DFT results

PBEsol+D3(BJ) gives CH$_{8}$N$_{4}$O$_{4}$S (space group P$\bar{1}$, No. 2) (remark: doubtful: it includes the strain energy of another functional's geometry) a formation energy from the elements of -0.78 eV/atom.
DFT (r2SCAN) gives LaAu$_{2}$ (space group P6/mmm, No. 191) a formation energy from the elements of -0.89 eV/atom.
DFT (r2SCAN) gives CaNb$_{2}$S$_{6}$ (space group P$\bar{1}$, No. 2) a formation energy from the elements of -1.30 eV/atom.
hybrid DFT (HSE06) predicts that LaIrGe (space group P4/nmm, No. 129) has a formation energy from the elements of -0.98 eV/atom.
WC predicts that AuHg$_{2}$BSe$_{4}$ (space group I$\bar{4}$, No. 82) has a formation energy from the elements of -0.07 eV/atom.
PET-OMAD-S (machine-learned potential) gives Ca$_{2}$PtAu (space group Amm2, No. 38) a formation energy from the elements of -0.79 eV/atom.
DFT (r2SCAN) predicts that Ce$_{3}$ThPu$_{2}$N$_{6}$ (space group C2/m, No. 12) has a formation energy from the elements of -1.66 eV/atom.
DFT (PBEsol) gives GaScIn$_{2}$N$_{4}$ (space group Cm, No. 8) a formation energy from the elements of -0.41 eV/atom.
DFT (r2SCAN) gives InIrO (space group P$\bar{4}$m2, No. 115) a formation energy from the elements of -0.81 eV/atom.
RPBE gives calcium fluoride (CaF$_{2}$) (space group Fm$\bar{3}$m, No. 225) a formation energy from the elements of -3.79 eV/atom. In the lab, CaF2 (Fm-3m) shows a formation enthalpy of -1219.6 kJ/mol (fluorite, 298 K).
DFT (r2SCAN) predicts that Y$_{7}$B$_{3}$ (space group R$\bar{3}$m, No. 166) has a formation energy from the elements of 0.00 eV/atom.
DFT (r2SCAN) predicts that HfZr$_{5}$Rh$_{6}$ (space group C2/m, No. 12) has a formation energy from the elements of -0.90 eV/atom.
DFT (r2SCAN) gives Ba3Ru2P4 (space group P-1) a formation energy from the elements of -1.10 eV/atom.
r2SCAN+rVV10 predicts that KAuI2Br2 (space group P21/c) has a formation energy from the elements of -0.73 eV/atom.
vdW-DF3-opt1 predicts that AsSb (space group P2$_{1}$/m, No. 11) (remark: doubtful: it includes the strain energy of another functional's geometry) has a formation energy from the elements of 0.11 eV/atom.
rev-vdW-DF2 gives NbPt$_{2}$Se$_{3}$Te$_{3}$ (space group P3m1, No. 156) a formation energy from the elements of -0.41 eV/atom.
DFT (r2SCAN) gives WMo$_{5}$ (space group C2/m, No. 12) a formation energy from the elements of 0.00 eV/atom.
r2SCAN+rVV10 gives Rb$_{3}$CeP$_{2}$S$_{8}$ (space group P2$_{1}$, No. 4) a formation energy from the elements of -1.27 eV/atom.
TM gives HfSn$_{2}$PtS$_{8}$ (space group P3m1, No. 156) (remark: doubtful: it includes the strain energy of another functional's geometry) a formation energy from the elements of -0.80 eV/atom.
r2SCAN+rVV10 predicts that MgZnS2 (space group I-42d) has a formation energy from the elements of -1.29 eV/atom.
DFT (r2SCAN) predicts that SrEu(CN$_{2}$)I$_{2}$ (space group Cm, No. 8) has a formation energy from the elements of -1.38 eV/atom.
DFT (r2SCAN) gives Zn$_{6}$InGa$_{8}$ (space group R$\bar{3}$, No. 148) a formation energy from the elements of 0.09 eV/atom.
DFT (PBEsol) predicts that Fe$_{3}$Cd (space group Pm$\bar{3}$n, No. 223) has a formation energy from the elements of 0.39 eV/atom.
r2SCAN+rVV10 predicts that Gd$_{3}$FeO$_{6}$ (space group Cmc2$_{1}$, No. 36) has a formation energy from the elements of -3.31 eV/atom.